compound	space group	functional	result
defect chalcopyrite In2ZnTe4	-	r²SCAN with spin-orbit coupling	spin-orbit split-off energy ΔSO (r2SCAN) 0.808 eV; VB-edge spin splitting Δv from r2SCAN 2 meV; Rashba parameter at the VBM (r2SCAN) 0.21 eV Å; conduction-band-edge spin splitting calculated with r²SCAN 2 meV; CBM Rashba splitting parameter calculated with r²SCAN 0.28 eV Å
SrLiAs	Pnma	r²SCAN with spin-orbit coupling	spin-orbit split-off energy ΔSO (r2SCAN) 0.270 eV; VB-edge spin splitting Δv from r2SCAN 0.000 meV; Rashba parameter at the VBM (r2SCAN) 0.00 eV Å; conduction-band-edge spin splitting calculated with r²SCAN 0.000 meV; CBM Rashba splitting parameter calculated with r²SCAN 0.00 eV Å
half-Heusler RhHfSb	F-43m	r²SCAN with spin-orbit coupling	spin-orbit split-off energy ΔSO (r2SCAN) 0.054 eV; VB-edge spin splitting Δv from r2SCAN 15 meV; conduction-band-edge spin splitting calculated with r²SCAN 3 meV; CBM Rashba splitting parameter calculated with r²SCAN 0.11 eV Å; fraction of the CBM spin texture along a single axis (r2SCAN) 50 %